{"formula": "NiCuSb2(11-20) slab", "sg": "P-3m1", "case": "14.2 Å thick film", "xc": "r²SCAN", "work function [eV]": 4.65}
{"formula": "r-TiAl2(001) slab", "xc": "r²SCAN", "work function [eV]": 4.32}
{"formula": "PrCuIn(0001) slab", "sg": "P-62m", "case": "Cu2In3-terminated, with Pr3Cu beneath", "xc": "r²SCAN", "work function [eV]": 4.25}
{"formula": "Hf2AlGe3(100) slab", "sg": "Amm2", "case": "HfAlGe-terminated, with HfGe2 beneath", "xc": "r²SCAN", "work function [eV]": 4.27}
{"formula": "Cr2Ga(110) slab", "sg": "I4/mmm", "xc": "r²SCAN", "work function [eV]": 4.71}
{"formula": "Mg3VRh4(110) slab", "sg": "P4/mmm", "case": "4.3 Å thick film", "xc": "HSE", "work function [eV]": 3.84}
{"formula": "BaSn5(11-20) slab", "sg": "P6/mmm", "case": "BaSn5-terminated, with BaSn5 beneath", "xc": "r²SCAN", "work function [eV]": 3.67}
{"formula": "CaLaMgZn", "sg": "P4mm", "case": "(001) surface, ending in Mg over La", "xc": "r²SCAN", "work function [eV]": 3.24}
{"formula": "TiPtSi(100) slab", "sg": "Pnma", "xc": "r²SCAN", "work function [eV]": 3.12}
{"formula": "FeB-type MnB(102) slab", "xc": "r²SCAN", "work function [eV]": 4.60}
{"formula": "CrSi2-type TaGe2(11-21) slab", "xc": "r²SCAN", "work function [eV]": 4.37}
{"formula": "Ba2In3Sn(001) slab", "sg": "Cm", "case": "Ba-terminated, with Sn beneath", "xc": "r²SCAN", "work function [eV]": 2.31}
{"formula": "TiAl3-type TaNi3(101) slab", "case": "terminated by half a layer of Ni, with Ni and Ta beneath", "xc": "r²SCAN", "work function [eV]": 4.60}
{"formula": "NaPd3Ge2(20-21) slab", "sg": "P6/mmm", "xc": "r²SCAN", "work function [eV]": 4.36}
{"formula": "Ba5Hg3O(110) slab", "sg": "P4/mmm", "xc": "r²SCAN+rVV10", "work function [eV]": 2.61}
{"formula": "Ti2ZrMoSe8", "sg": "C2/m", "case": "freestanding sheet, 2L", "xc": "HSE", "work function [eV]": 5.69}